Calculations on delafossite AgScO2 (R-3m) (temperature: 300, mass of: Ag, mass: 63.5) with Boltzmann equation in r2SCAN, with Ag's mass set to 63.5 yield a relative coherence contribution to the lattice thermal conductivity at 300 K (BTE, r2SCAN, one element's mass changed) of 0.87 %, a Γ<sub>4ph</sub>/Γ<sub>total</sub> of heat-carrying phonons at 300 K (r2SCAN, BTE, mass of one element changed) of 16.4 %, a phonon MFP at 50% κ<sub>L</sub> accumulation at 300 K from the r2SCAN BTE with the atomic mass of one element modified of 50.3 nm, a lattice thermal conductivity along the a axis at 300 K from the Boltzmann transport equation in r2SCAN with the atomic mass of one element changed of 21.25 W/m·K, a phonon thermal conductivity along the b axis at T = 300 K from r²SCAN Boltzmann transport calculations with the mass of one atomic species modified of 21.25 W/m·K and a κ<sub>ph</sub> ∥ c (300 K, phonon BTE, DFT-r2SCAN, modified mass for one element) of 32.06 W/m·K.